* C10H11Cl2N3Pd (P-1): r2SCAN+rVV10 Pd 4d electron count per atom (filled states) 8.8, occupied Pd 4d band center relative to the valence band maximum -1.66 eV, C 2p electron count per atom (filled states) 2.8, occupied C 2p band center relative to the valence band maximum -5.36 eV, N 2p electron count per atom (filled states) 3.2, occupied N 2p band center relative to the valence band maximum -5.84 eV
* Ba3Ru2O9 (R-3c): r2SCAN Ba 5p electron count per atom (filled states) 5.9, barycentre of the filled part of the Ba 5p band referenced to the Fermi energy -11.62 eV, Ru 4d electron count per atom (filled states) 5.5, barycentre of the filled part of the Ru 4d band referenced to the Fermi energy -5.17 eV, O 2p electron count per atom (filled states) 4.9, barycentre of the filled part of the O 2p band referenced to the Fermi energy -3.27 eV
* Ag5In (C2/m): r2SCAN Ag 4d electron count per atom (filled states) 9.8, barycentre of the filled part of the Ag 4d band referenced to the Fermi energy -4.98 eV, In 5s electron count per atom (filled states) 1.4, barycentre of the filled part of the In 5s band referenced to the Fermi energy -6.09 eV, In 5p electron count per atom (filled states) 2.8, barycentre of the filled part of the In 5p band referenced to the Fermi energy -3.23 eV
* Aurivillius-phase Bi2W2O9 (Pbcn): r2SCAN O 2p electron count per atom (filled states) 4.9, occupied O 2p band center relative to the valence band maximum -2.65 eV
* FeV2O6 (P-1): r2SCAN+U Fe 3d electron count per atom (filled states) 6.1, occupied Fe 3d band center relative to the valence band maximum -3.74 eV, V 3d electron count per atom (filled states) 2.9, occupied V 3d band center relative to the valence band maximum -4.95 eV, O 2p electron count per atom (filled states) 4.8, occupied O 2p band center relative to the valence band maximum -4.23 eV
* Ni3Cu (Cmmm): r2SCAN Ni 3d electron count per atom (filled states) 8.8, barycentre of the filled part of the Ni 3d band referenced to the Fermi energy -2.10 eV, Cu 3d electron count per atom (filled states) 9.8, barycentre of the filled part of the Cu 3d band referenced to the Fermi energy -3.05 eV
* K4Ce3InSe8 (R-3m): r2SCAN+rVV10 K 3p electron count per atom (filled states) 6.0, barycentre of the filled part of the K 3p band referenced to the Fermi energy -14.32 eV, Ce 5d electron count per atom (filled states) 1.7, In 5s electron count per atom (filled states) 1.0
* Pd2PtSn2 (Cmc2_1): r2SCAN Pd 4d electron count per atom (filled states) 9.4, barycentre of the filled part of the Pd 4d band referenced to the Fermi energy -3.23 eV, Pt 5d electron count per atom (filled states) 9.1, barycentre of the filled part of the Pt 5d band referenced to the Fermi energy -3.42 eV, Sn 5s electron count per atom (filled states) 1.4, barycentre of the filled part of the Sn 5s band referenced to the Fermi energy -8.02 eV
* K2NaLuP2 (Ibam): r2SCAN+rVV10 K 3p electron count per atom (filled states) 6.0, occupied K 3p band center relative to the valence band maximum -14.51 eV, Lu 5d electron count per atom (filled states) 2.1, Lu 4f electron count per atom (filled states) 14, occupied Lu 4f band center relative to the valence band maximum -3.99 eV, P 3p electron count per atom (filled states) 4.4
* U2Os3Si5 (C2/c): r2SCAN U 6d electron count per atom (filled states) 2.9, barycentre of the filled part of the U 6d band referenced to the Fermi energy -3.47 eV, U 5f electron count per atom (filled states) 2.9, barycentre of the filled part of the U 5f band referenced to the Fermi energy -0.73 eV, Os 5d electron count per atom (filled states) 7.1, barycentre of the filled part of the Os 5d band referenced to the Fermi energy -3.12 eV
* Ba6P3ICl2 (C2/m): r2SCAN+rVV10 Cl 3p electron count per atom (filled states) 5.8, occupied Cl 3p band center relative to the valence band maximum -4.40 eV
* Pb4Sn3WO13 (R3m): r2SCAN Sn 5p electron count per atom (filled states) 0.9, occupied Sn 5p band center relative to the valence band maximum -4.11 eV, W 5d electron count per atom (filled states) 3.0, occupied W 5d band center relative to the valence band maximum -4.84 eV, O 2p electron count per atom (filled states) 5.0, occupied O 2p band center relative to the valence band maximum -2.63 eV
* RbCdCl3 (Pnma): r2SCAN+rVV10 Rb 4p electron count per atom (filled states) 6.0, occupied Rb 4p band center relative to the valence band maximum -8.27 eV, Cd 4d electron count per atom (filled states) 10, occupied Cd 4d band center relative to the valence band maximum -6.36 eV, Cl 3p electron count per atom (filled states) 5.7, occupied Cl 3p band center relative to the valence band maximum -1.11 eV
* Rh3Zn2Ga (P-3m1): r2SCAN Rh 4d electron count per atom (filled states) 8.6, barycentre of the filled part of the Rh 4d band referenced to the Fermi energy -2.20 eV, Zn 3d electron count per atom (filled states) 10, barycentre of the filled part of the Zn 3d band referenced to the Fermi energy -6.89 eV, Ga 4s electron count per atom (filled states) 1.2, barycentre of the filled part of the Ga 4s band referenced to the Fermi energy -7.25 eV
* Ba6N2Te3 (R-3c): r2SCAN+rVV10 Ba 5p electron count per atom (filled states) 6.0, occupied Ba 5p band center relative to the valence band maximum -12.74 eV, N 2p electron count per atom (filled states) 4.7, occupied N 2p band center relative to the valence band maximum -0.42 eV, Te 5s electron count per atom (filled states) 1.9, occupied Te 5s band center relative to the valence band maximum -10.02 eV
* HfZr3Sb4 (P3m1): r2SCAN Hf 5d electron count per atom (filled states) 3.1, barycentre of the filled part of the Hf 5d band referenced to the Fermi energy -2.88 eV, Zr 4d electron count per atom (filled states) 3.2, barycentre of the filled part of the Zr 4d band referenced to the Fermi energy -2.60 eV, Sb 5s electron count per atom (filled states) 1.5, barycentre of the filled part of the Sb 5s band referenced to the Fermi energy -10.20 eV